Cd2SnGeAs4 (space group No. 82), at T = 300 K
functional: r2SCAN+rVV10
frequency at 50% cumulative lattice thermal conductivity: 26 1/cm
frequency at 90% cumulative lattice thermal conductivity: 75 1/cm

Ba3In2Se6 (space group No. 15)
functional: HSE06
theoretical direct band gap: 2.79 eV
theoretical band gap with SOC: 2.70 eV